Calculated properties

TiPt7 (space group I4/mmm) by r²SCAN (remark: metallic, and in good metals electrons carry most of the heat) => B/G 3.05, longitudinal elastic wave velocity (vl) 4.40 km s⁻¹, speed of sound (transverse waves) 2.10 km s⁻¹, mean sound velocity vm 2.36 km s⁻¹, TD 284 K, lower limit of lattice thermal conductivity 0.78 W m⁻¹ K⁻¹
Nd3Cu4Ge4 (space group Immm) by r²SCAN (remark: metallic, and in good metals electrons carry most of the heat) => B/G 1.64, longitudinal elastic wave velocity (vl) 4.75 km s⁻¹, speed of sound (transverse waves) 2.76 km s⁻¹, mean sound velocity vm 3.06 km s⁻¹, TD 343 K, lower limit of lattice thermal conductivity 0.81 W m⁻¹ K⁻¹
BiRuSe (space group No. 14) by r²SCAN => B/G 1.58, longitudinal elastic wave velocity (vl) 4.62 km s⁻¹, speed of sound (transverse waves) 2.71 km s⁻¹, mean sound velocity vm 3.00 km s⁻¹, TD 323 K, lower limit of lattice thermal conductivity 0.73 W m⁻¹ K⁻¹
La3Fe7Ga2 (space group No. 166) by r²SCAN (remark: metallic, and in good metals electrons carry most of the heat) => B/G 2.13, longitudinal elastic wave velocity (vl) 4.25 km s⁻¹, speed of sound (transverse waves) 2.28 km s⁻¹, mean sound velocity vm 2.55 km s⁻¹, TD 292 K, lower limit of lattice thermal conductivity 0.73 W m⁻¹ K⁻¹
KFeCr2O8 (space group No. 12) by r2SCAN+U => B/G 1.60, longitudinal elastic wave velocity (vl) 4.41 km s⁻¹, speed of sound (transverse waves) 2.57 km s⁻¹, mean sound velocity vm 2.85 km s⁻¹, TD 344 K, lower limit of lattice thermal conductivity 0.87 W m⁻¹ K⁻¹
C8H7KO2S (space group No. 14) by r2SCAN+rVV10 => B/G 2.09, longitudinal elastic wave velocity (vl) 3.87 km s⁻¹, speed of sound (transverse waves) 2.09 km s⁻¹, mean sound velocity vm 2.34 km s⁻¹, TD 312 K, lower limit of lattice thermal conductivity 0.90 W m⁻¹ K⁻¹
LaHf2CuP4 (space group Cmcm) by r²SCAN (remark: metallic, and in good metals electrons carry most of the heat) => B/G 1.78, longitudinal elastic wave velocity (vl) 5.16 km s⁻¹, speed of sound (transverse waves) 2.92 km s⁻¹, mean sound velocity vm 3.25 km s⁻¹, TD 359 K, lower limit of lattice thermal conductivity 0.84 W m⁻¹ K⁻¹
V3Te2Se2 (space group C2/m) by r²SCAN => B/G 1.37, longitudinal elastic wave velocity (vl) 4.38 km s⁻¹, speed of sound (transverse waves) 2.67 km s⁻¹, mean sound velocity vm 2.95 km s⁻¹, TD 312 K, lower limit of lattice thermal conductivity 0.69 W m⁻¹ K⁻¹
Li3B5O8(OH)2 (space group P41212) by r²SCAN => B/G 1.95, longitudinal elastic wave velocity (vl) 7.46 km s⁻¹, speed of sound (transverse waves) 4.11 km s⁻¹, mean sound velocity vm 4.58 km s⁻¹, TD 670 K, lower limit of lattice thermal conductivity 2.1 W m⁻¹ K⁻¹
Pd2Bi (space group I4/mmm) by r²SCAN (remark: metallic, and in good metals electrons carry most of the heat) => B/G 5.53, longitudinal elastic wave velocity (vl) 3.49 km s⁻¹, speed of sound (transverse waves) 1.33 km s⁻¹, mean sound velocity vm 1.51 km s⁻¹, TD 170 K, lower limit of lattice thermal conductivity 0.49 W m⁻¹ K⁻¹
Sr2PtN2 (space group No. 139) by r²SCAN => B/G 1.81, longitudinal elastic wave velocity (vl) 4.42 km s⁻¹, speed of sound (transverse waves) 2.50 km s⁻¹, mean sound velocity vm 2.78 km s⁻¹, TD 309 K, lower limit of lattice thermal conductivity 0.73 W m⁻¹ K⁻¹
Hf4RhPd (space group No. 65) by r²SCAN (remark: metallic, and in good metals electrons carry most of the heat) => B/G 2.34, longitudinal elastic wave velocity (vl) 4.19 km s⁻¹, speed of sound (transverse waves) 2.19 km s⁻¹, mean sound velocity vm 2.45 km s⁻¹, TD 273 K, lower limit of lattice thermal conductivity 0.67 W m⁻¹ K⁻¹
LaMg2Ir2 (space group No. 139) by r²SCAN (remark: metallic, and in good metals electrons carry most of the heat) => B/G 4.65, longitudinal elastic wave velocity (vl) 3.65 km s⁻¹, speed of sound (transverse waves) 1.49 km s⁻¹, mean sound velocity vm 1.69 km s⁻¹, TD 183 K, lower limit of lattice thermal conductivity 0.49 W m⁻¹ K⁻¹
Ca3Ag2Zn7 (space group No. 166) by r²SCAN (remark: metallic, and in good metals electrons carry most of the heat) => B/G 2.16, longitudinal elastic wave velocity (vl) 4.22 km s⁻¹, speed of sound (transverse waves) 2.26 km s⁻¹, mean sound velocity vm 2.52 km s⁻¹, TD 282 K, lower limit of lattice thermal conductivity 0.68 W m⁻¹ K⁻¹
K2ZrGe2O7 (space group C2/c) by r²SCAN => B/G 1.58, longitudinal elastic wave velocity (vl) 5.49 km s⁻¹, speed of sound (transverse waves) 3.21 km s⁻¹, mean sound velocity vm 3.56 km s⁻¹, TD 435 K, lower limit of lattice thermal conductivity 1.1 W m⁻¹ K⁻¹
Zr2Au2In (space group No. 127) by r²SCAN (remark: metallic, and in good metals electrons carry most of the heat) => B/G 2.99, longitudinal elastic wave velocity (vl) 4.19 km s⁻¹, speed of sound (transverse waves) 2.02 km s⁻¹, mean sound velocity vm 2.27 km s⁻¹, TD 246 K, lower limit of lattice thermal conductivity 0.61 W m⁻¹ K⁻¹
Ta5NbMo6 (space group Immm) by r²SCAN (remark: metallic, and in good metals electrons carry most of the heat) => B/G 3.00, longitudinal elastic wave velocity (vl) 5.13 km s⁻¹, speed of sound (transverse waves) 2.46 km s⁻¹, mean sound velocity vm 2.77 km s⁻¹, TD 323 K, lower limit of lattice thermal conductivity 0.86 W m⁻¹ K⁻¹
Ca4Ni3In16 (space group P4/mmm) by r²SCAN (remark: metallic, and in good metals electrons carry most of the heat) => B/G 1.99, longitudinal elastic wave velocity (vl) 3.76 km s⁻¹, speed of sound (transverse waves) 2.06 km s⁻¹, mean sound velocity vm 2.30 km s⁻¹, TD 240 K, lower limit of lattice thermal conductivity 0.54 W m⁻¹ K⁻¹
NaBaBi (space group No. 189) by r2SCAN+rVV10 => B/G 1.41, longitudinal elastic wave velocity (vl) 3.05 km s⁻¹, speed of sound (transverse waves) 1.84 km s⁻¹, mean sound velocity vm 2.04 km s⁻¹, TD 183 K, lower limit of lattice thermal conductivity 0.34 W m⁻¹ K⁻¹
TaMoTe4 (space group No. 31) by r2SCAN+rVV10 (remark: metallic, and in good metals electrons carry most of the heat) => B/G 2.26, longitudinal elastic wave velocity (vl) 3.03 km s⁻¹, speed of sound (transverse waves) 1.60 km s⁻¹, mean sound velocity vm 1.79 km s⁻¹, TD 179 K, lower limit of lattice thermal conductivity 0.39 W m⁻¹ K⁻¹
CoRh2Te4 (space group No. 12) by r²SCAN (remark: metallic, and in good metals electrons carry most of the heat) => B/G 1.75, longitudinal elastic wave velocity (vl) 3.82 km s⁻¹, speed of sound (transverse waves) 2.18 km s⁻¹, mean sound velocity vm 2.42 km s⁻¹, TD 257 K, lower limit of lattice thermal conductivity 0.58 W m⁻¹ K⁻¹
TiRh5Ga4 (space group No. 123) by r²SCAN (remark: metallic, and in good metals electrons carry most of the heat) => B/G 2.51, longitudinal elastic wave velocity (vl) 5.65 km s⁻¹, speed of sound (transverse waves) 2.88 km s⁻¹, mean sound velocity vm 3.23 km s⁻¹, TD 401 K, lower limit of lattice thermal conductivity 1.1 W m⁻¹ K⁻¹
FrIrO3 (space group P63/mmc) by r²SCAN (remark: metallic, and in good metals electrons carry most of the heat) => B/G 2.27, longitudinal elastic wave velocity (vl) 2.82 km s⁻¹, speed of sound (transverse waves) 1.49 km s⁻¹, mean sound velocity vm 1.66 km s⁻¹, TD 186 K, lower limit of lattice thermal conductivity 0.45 W m⁻¹ K⁻¹
MgAg4 (space group No. 12) by r²SCAN (remark: metallic, and in good metals electrons carry most of the heat) => B/G 3.18, longitudinal elastic wave velocity (vl) 3.82 km s⁻¹, speed of sound (transverse waves) 1.80 km s⁻¹, mean sound velocity vm 2.03 km s⁻¹, TD 232 K, lower limit of lattice thermal conductivity 0.61 W m⁻¹ K⁻¹